Calculated properties

When melt-quenched amorphous In₀.₆₁Si₀.₂Mg₀.₁₉Ox is calculated with r2SCAN+rVV10 (remark: a learned potential made the glass), the S_vib at T = 300 K is 2.37 k_B per atom and the ZPE is 72.2 meV atom⁻¹. We ran r2SCAN+rVV10 on melt-quenched amorphous SiPOx (Si:P = 79:21) (remark: a learned potential made the glass) and found that its S_vib at T = 300 K is 1.71 k_B per atom and its ZPE is 106 meV atom⁻¹. We ran r2SCAN+rVV10 on amorphous Si55Al45 oxynitride with 38% N (remark: a learned potential made the glass) and found that its S_vib at T = 300 K is 1.47 k_B per atom and its ZPE is 101 meV atom⁻¹. We ran r2SCAN+rVV10 on melt-quenched amorphous hafnium zirconium titanium oxide (Zr/(Hf+Zr+Ti) = 0.4, Ti/(Hf+Zr+Ti) = 0.13) (remark: a learned potential made the glass) and found that its S_vib at T = 300 K is 2.29 k_B per atom and its ZPE is 69.1 meV atom⁻¹. When melt-quenched amorphous Hf₀.₇₁Ta₀.₂₉Ox is calculated with r2SCAN+rVV10 (remark: a learned potential made the glass), the S_vib at T = 300 K is 2.43 k_B per atom and the ZPE is 69.2 meV atom⁻¹. We ran r2SCAN+rVV10 on amorphous Si35Ti7Te58 oxide (remark: a learned potential made the glass) and found that its S_vib at T = 300 K is 2.42 k_B per atom and its ZPE is 77.3 meV atom⁻¹. When amorphous Pb50Bi30Ba20 oxide is calculated with r2SCAN+rVV10 (remark: a learned potential made the glass), the S_vib at T = 300 K is 4.07 k_B per atom and the ZPE is 42.0 meV atom⁻¹. We ran DFT-r2SCAN on a-Fe–Co–B (45 at.% Fe, 25 at.% Co and 30 at.% B) (remark: a learned potential made the glass) and found that its S_vib at T = 300 K is 2.72 k_B per atom and its ZPE is 54.8 meV atom⁻¹. We ran r2SCAN+rVV10 on melt-quenched amorphous Zr₀.₅Bi₀.₃₉Nb₀.₁₁Ox (remark: a learned potential made the glass) and found that its S_vib at T = 300 K is 2.72 k_B per atom and its ZPE is 61.4 meV atom⁻¹. When melt-quenched amorphous Si-Ba-Al-B-O-N (cation ratio Si:Ba:Al:B = 84:6:5:5, N/(N+O) = 0.8) is calculated with r2SCAN+rVV10 (remark: a learned potential made the glass), the S_vib at T = 300 K is 1.40 k_B per atom and the ZPE is 108 meV atom⁻¹. We ran DFT-r2SCAN on amorphous W68Ti17Al15 (remark: a learned potential made the glass; some cells are partly ordered) and found that its S_vib at T = 300 K is 4.08 k_B per atom and its ZPE is 32.5 meV atom⁻¹. We ran r2SCAN+rVV10 on melt-quenched amorphous Ga–Sb–Se (24 at.% Ga, 18 at.% Sb and 58 at.% Se) (remark: a learned potential made the glass) and found that its S_vib at T = 300 K is 4.88 k_B per atom and its ZPE is 25.9 meV atom⁻¹. We ran DFT-r2SCAN on a-Co–Zr–B–P (82 at.% Co, 7 at.% Zr, 6 at.% B and 5 at.% P) (remark: a learned potential made the glass; some cells are partly ordered) and found that its S_vib at T = 300 K is 3.45 k_B per atom and its ZPE is 39.9 meV atom⁻¹. We ran r2SCAN+rVV10 on melt-quenched amorphous silicon-carbon-nitrogen (49 at.% Si, 40 at.% C and 11 at.% N, density 2.800 g/cm³) (remark: a learned potential made the glass) and found that its S_vib at T = 300 K is 1.26 k_B per atom and its ZPE is 101 meV atom⁻¹. We ran DFT-r2SCAN on a-Ni–Ta–P (54 at.% Ni, 40 at.% Ta and 6 at.% P) (remark: a learned potential made the glass; some cells are partly ordered) and found that its S_vib at T = 300 K is 4.08 k_B per atom and its ZPE is 32.0 meV atom⁻¹. We ran r2SCAN+rVV10 on melt-quenched amorphous Zn₀.₆₇Al₀.₃₃Ox (remark: a learned potential made the glass) and found that its S_vib at T = 300 K is 2.44 k_B per atom and its ZPE is 70.2 meV atom⁻¹. When a-Zr–Si (73 at.% Zr and 27 at.% Si) is calculated with DFT-r2SCAN (remark: a learned potential made the glass), the S_vib at T = 300 K is 3.92 k_B per atom and the ZPE is 33.7 meV atom⁻¹. We ran DFT-r2SCAN on amorphous Co77Ta16B7 (remark: a learned potential made the glass) and found that its S_vib at T = 300 K is 3.58 k_B per atom and its ZPE is 38.7 meV atom⁻¹. When melt-quenched amorphous Si₀.₅₅La₀.₃Ti₀.₁B₀.₀₅Ox is calculated with r2SCAN+rVV10 (remark: a learned potential made the glass), the S_vib at T = 300 K is 2.13 k_B per atom and the ZPE is 87.9 meV atom⁻¹. We ran r2SCAN+rVV10 on melt-quenched amorphous Ge–As–Se (44 at.% Ge, 21 at.% As and 35 at.% Se) (remark: a learned potential made the glass) and found that its S_vib at T = 300 K is 4.61 k_B per atom and its ZPE is 28.2 meV atom⁻¹. We ran r2SCAN+rVV10 on amorphous Al62Y21Hf17 oxide (remark: a learned potential made the glass) and found that its S_vib at T = 300 K is 1.96 k_B per atom and its ZPE is 80.2 meV atom⁻¹. We ran r2SCAN+rVV10 on melt-quenched amorphous La₀.₇₂Sr₀.₂₈Ox (remark: a learned potential made the glass) and found that its S_vib at T = 300 K is 3.34 k_B per atom and its ZPE is 45.4 meV atom⁻¹. We ran r2SCAN+rVV10 on melt-quenched amorphous Ta₀.₃₈Ga₀.₂₆Ti₀.₂₂Si₀.₁₄Ox (remark: a learned potential made the glass) and found that its S_vib at T = 300 K is 2.25 k_B per atom and its ZPE is 77.1 meV atom⁻¹. We ran r2SCAN+rVV10 on melt-quenched amorphous Sb–Se–S (28 at.% Sb, 52 at.% Se and 20 at.% S) (remark: a learned potential made the glass) and found that its S_vib at T = 300 K is 5.10 k_B per atom and its ZPE is 25.6 meV atom⁻¹.